Simulation summary

monoclinic Ta2CdSr3O9 (No. 5) by r2SCAN meta-GGA => mean Bader charge on strontium atoms 1.64 e, mean Bader charge on cadmium atoms 1.34 e, mean Bader charge on tantalum atoms 2.97 e, mean Bader charge on oxygen atoms -1.35 e
rhombohedral Zr2Hf3CN4 (No. 160), neutral C_N defect (site 2 of 4), 30-atom host supercell, chemical potentials taken from the elemental phases by r2SCAN meta-GGA => ΔEf 1.45 eV
rammelsbergite (NiAs2), (010)-oriented surface, top layer As, then Ni by r2SCAN meta-GGA => work function 4.99 eV
tetragonal Zn5HfY4 (No. 123) by r2SCAN meta-GGA => mean Bader charge on yttrium atoms 1.47 e, mean Bader charge on hafnium atoms 1.08 e, mean Bader charge on zinc atoms -1.39 e
tetragonal MoGaO4F (No. 129) by r2SCAN meta-GGA => mean Bader charge on gallium atoms 2.16 e, mean Bader charge on molybdenum atoms 2.81 e, mean Bader charge on oxygen atoms -1.04 e, mean Bader charge on fluorine atoms -0.79 e
monoclinic HfO2 (P21/c), Sn on Hf's site next to a vacancy of Hf by HSE06 hybrid DFT (remark: the host may rearrange around Sn_Hf–v_Hf(-2); Sn_Hf–v_Hf can rearrange into a lower defect) => M_tot (q = -2) 0 Bohr magnetons
Cu2VO4(OH) (P212121) by r2SCAN meta-GGA => calculated smallest direct gap 0.94 eV
HfZrO4 (Pc), Si on Hf's site next to Si on Hf's site, an ordered alloy by r2SCAN meta-GGA (remark: the host may rearrange around Si_Hf–Si_Hf(+2)) => transition level ε(2+/+) measured from the VBM 0.17 eV
AuPt (P-6m2) by rev-vdW-DF2 => lowest optical-branch frequency at the BZ center (negative for an imaginary mode) 111.5 cm-1
tetragonal NbTlRb2Cl6 (No. 87) by r²SCAN+rVV10 => effective mass of holes in the a–b plane 27 mₑ, hole effective mass along the c axis 12 mₑ
tetragonal CuTa4Ge (No. 97) by r2SCAN meta-GGA => ε2^inter(3 eV) 18, ε2^inter(5 eV) 9.8
monoclinic Zr5Sc (No. 8), 2 GPa by DFT (PBEsol) => DOS near EF (about ±0.2 eV) 0.757 states/eV per atom